We ran r²SCAN on TaNbAu4 (Cmmm) and found that its ΔE_hull is 15 meV/atom, its cohesive energy is 4.80 eV per atom, its N(EF) is 0.58 per eV per atom, its bare electronic specific heat coefficient γ is 8.22 mJ/(mol K²), its ρ is 16.85 g/cm^3 and its spin-orbit-corrected formation energy per atom is -0.144 eV per atom.
When CoGaAl (P42/mmc) (+2% uniaxial strain along [001]) is calculated with PBEsol+DMFT, the Sommerfeld coefficient is 4.746 mJ/(mol K²).